Computed values

## Hg6La2SiGe [#38]
r²SCAN results
volume of the unit cell: 482.9 Å³
number of formula units Z: 2

## ZrPtCuIn [F-43m]
r²SCAN results
unit cell volume: 275.7 Å³
number of atoms in the cell: 16

## Pb2ZrTiO6 [R3m]
GGA-PBE results
cell volume V (hexagonal axes): 416.0 Å³
number of atoms in the cell: 30

## SnZn2O4 [#55]
GGA-PBEsol results
volume of the unit cell: 162.5 Å³
number of atoms in the cell: 14
volume per atom: 11.61 Å³